Simulation summary

With HSE06 with spin–orbit coupling, we obtain for TlSe-type GaInSe2 (I4/mcm) a undoped Seebeck coefficient (a, 300 K) of 142 μV/K, a undoped Seebeck coefficient (a, 600 K) of 127 μV/K, a undoped Seebeck coefficient (a, 900 K) of 113 μV/K, a undoped Seebeck coefficient (c, 300 K) of -264 μV/K, a undoped Seebeck coefficient (c, 600 K) of -217 μV/K and a undoped Seebeck coefficient (c, 900 K) of -207 μV/K.

With r2SCAN with spin–orbit coupling, we obtain for Pd4Zr2HfAs4 (Pm) (remark: The undoped crystal's own electrons and holes change the coefficient by 10 μV/K or more up to 10²⁰ per cm³ at 300 K, up to 10²¹ at 600 K and up to 10²¹ at 900 K, and the second set's often at heavier doping and lower temperature too. Those values, of which some even have their sign reversed, hang on the overlap, and on giving electrons and holes the same relaxation time. r2SCAN can close a real gap. HSE06 gives these bands no gap) a undoped Seebeck coefficient (300 K) of -7 μV/K, a undoped Seebeck coefficient (600 K) of 2 μV/K and a undoped Seebeck coefficient (900 K) of 8 μV/K.

With r2SCAN with spin–orbit coupling, we obtain for Ag2Ba2TeSF2 (P4mm) a undoped Seebeck coefficient (a, 900 K) of -208 μV/K and a undoped Seebeck coefficient (c, 900 K) of -1031 μV/K.

Calculations on BaMg5Si3 (Cmcm) with r2SCAN with spin–orbit coupling (remark: The undoped crystal's own electrons and holes change the coefficient by 10 μV/K or more up to 10¹⁹ per cm³ at 300 K, up to 10²⁰ at 600 K and up to 10²⁰ at 900 K, and the second set's often at heavier doping and lower temperature too. Those values, of which some even have their sign reversed, hang on the overlap, and on giving electrons and holes the same relaxation time. r2SCAN can close a real gap. HSE06 gives these bands a gap of 0.07 eV) yield a undoped Seebeck coefficient (a, 300 K) of -142 μV/K, a undoped Seebeck coefficient (a, 600 K) of -119 μV/K, a undoped Seebeck coefficient (a, 900 K) of -104 μV/K, a undoped Seebeck coefficient (b, 300 K) of 107 μV/K, a undoped Seebeck coefficient (b, 600 K) of 94 μV/K and a undoped Seebeck coefficient (b, 900 K) of 82 μV/K.

Calculations on CdTe (P6422) with r2SCAN with spin–orbit coupling (remark: The undoped crystal's own electrons and holes change the coefficient by 10 μV/K or more up to 10¹⁹ per cm³ at 900 K, and the second set's often at heavier doping and lower temperature too. Those values hang on the gap, and on giving electrons and holes the same relaxation time. r2SCAN usually makes a gap too narrow. HSE06 gives these bands a gap of 0.81 eV) yield a undoped Seebeck coefficient (300 K) of -636 μV/K, a undoped Seebeck coefficient (600 K) of -303 μV/K and a undoped Seebeck coefficient (900 K) of -205 μV/K.

Calculations on MgEr2Ge2 (P4/mbm) with hybrid DFT (HSE06) yield a undoped Seebeck coefficient (300 K) of 1 μV/K, a undoped Seebeck coefficient (600 K) of 2 μV/K and a undoped Seebeck coefficient (900 K) of 3 μV/K.

With r2SCAN with spin–orbit coupling, we obtain for Sc2SiS (R-3m) (remark: The undoped crystal's own electrons and holes change the coefficient by 10 μV/K or more up to 10²¹ per cm³ at 300 K, up to 10²¹ at 600 K and up to 10²¹ at 900 K, and the second set's often at heavier doping and lower temperature too. Those values, of which some even have their sign reversed, hang on the overlap, and on giving electrons and holes the same relaxation time. r2SCAN can close a real gap. HSE06 gives these bands no gap) a undoped Seebeck coefficient (300 K) of -5 μV/K, a undoped Seebeck coefficient (600 K) of -11 μV/K and a undoped Seebeck coefficient (900 K) of -16 μV/K.

With r2SCAN with spin–orbit coupling, we obtain for Ba5Au2O8 (I4/mmm) a undoped Seebeck coefficient (a, 900 K) of -722 μV/K and a undoped Seebeck coefficient (c, 900 K) of -259 μV/K.

With r2SCAN with spin–orbit coupling, we obtain for HfCu2SeS2 (C2/m) (remark: The undoped crystal's own electrons and holes change the coefficient by 10 μV/K or more up to 10¹⁹ per cm³ at 900 K, and the second set's often at heavier doping and lower temperature too. Those values hang on the gap, and on giving electrons and holes the same relaxation time. r2SCAN usually makes a gap too narrow) a undoped Seebeck coefficient (best conducting, 600 K) of -230 μV/K, a undoped Seebeck coefficient (best conducting, 900 K) of -239 μV/K and a undoped Seebeck coefficient (second, 600 K) of -170 μV/K.

Calculations on CoGeS (P21/c) with HSE06 with spin–orbit coupling yield a undoped Seebeck coefficient (third, 300 K) of 573 μV/K, a undoped Seebeck coefficient (third, 600 K) of 293 μV/K and a undoped Seebeck coefficient (third, 900 K) of 196 μV/K.

Calculations on In2Ca2O5 (Ima2) with r2SCAN with spin–orbit coupling yield a undoped Seebeck coefficient (a, 900 K) of -957 μV/K, a undoped Seebeck coefficient (b, 900 K) of -384 μV/K and a undoped Seebeck coefficient (c, 900 K) of -14 μV/K.

With HSE06 with spin–orbit coupling, we obtain for La2PtO4 (Cmce) a undoped Seebeck coefficient (900 K) of -509 μV/K.

With r2SCAN with spin–orbit coupling, we obtain for alpha-RuP4 (P21/c) (remark: The undoped crystal's own electrons and holes change the coefficient by 10 μV/K or more up to 10¹⁹ per cm³ at 900 K, and the second set's often at heavier doping and lower temperature too. Those values hang on the gap, and on giving electrons and holes the same relaxation time. r2SCAN usually makes a gap too narrow. HSE06 gives these bands a gap of 1.49 eV) a undoped Seebeck coefficient (best conducting, 600 K) of 256 μV/K, a undoped Seebeck coefficient (best conducting, 900 K) of 178 μV/K, a undoped Seebeck coefficient (second, 600 K) of -251 μV/K, a undoped Seebeck coefficient (second, 900 K) of -187 μV/K, a undoped Seebeck coefficient (third, 600 K) of 385 μV/K and a undoped Seebeck coefficient (third, 900 K) of 267 μV/K.

Calculations on barium monosilicide (Cmcm) with HSE06 with spin–orbit coupling yield a undoped Seebeck coefficient (c, 300 K) of 2 μV/K, a undoped Seebeck coefficient (c, 600 K) of 9 μV/K and a undoped Seebeck coefficient (c, 900 K) of 12 μV/K.

With HSE06 with spin–orbit coupling, we obtain for ScCuSrTe2S (Cmcm) a undoped Seebeck coefficient (a, 600 K) of 63 μV/K, a undoped Seebeck coefficient (a, 900 K) of 20 μV/K, a undoped Seebeck coefficient (b, 600 K) of 63 μV/K, a undoped Seebeck coefficient (b, 900 K) of 91 μV/K, a undoped Seebeck coefficient (c, 600 K) of -372 μV/K and a undoped Seebeck coefficient (c, 900 K) of -309 μV/K.

Calculations on Ir5Ta4Sb5 (I-4) with r2SCAN with spin–orbit coupling (remark: The undoped crystal's own electrons and holes change the coefficient by 10 μV/K or more up to 10¹⁸ per cm³ at 900 K, and the second set's often at heavier doping and lower temperature too. Those values hang on the gap, and on giving electrons and holes the same relaxation time. HSE06 gives these bands a gap of 1.53 eV) yield a undoped Seebeck coefficient (600 K) of -351 μV/K and a undoped Seebeck coefficient (900 K) of -274 μV/K.